Simulation summary

Within r2SCAN meta-GGA, Nb5Pt (C2/m) is found to have a formation energy per atom of -0.28 eV/atom.

Within SCAN, AlScZr$_2$ (Pmm2) (remark: doubtful: it includes the strain energy of another functional's geometry) is found to have a formation energy per atom of -0.21 eV/atom.

half-Heusler titanium nickel tin was studied in HSE06, corrected for spin-orbit coupling, where its formation energy per atom equals -0.58 eV/atom.

LaMg$_4$In$_2$ (P4$_2$/mnm) was studied in r2SCAN meta-GGA, where its formation energy per atom equals -0.31 eV/atom.

ZnHfTa$_2$O$_8$ (C2/c) was studied in r2SCAN meta-GGA, where its formation energy per atom equals -3.05 eV/atom.

V6SnSi (Pm-3) was studied in r2SCAN meta-GGA, where its formation energy per atom equals -0.28 eV/atom.

Within r2SCAN meta-GGA, Na$_2$SrGeS$_4$ (R3c) is found to have a formation energy per atom of -1.39 eV/atom.

FeIr4Al3 (P4/mmm) was studied in r2SCAN meta-GGA, where its formation energy per atom equals -0.82 eV/atom.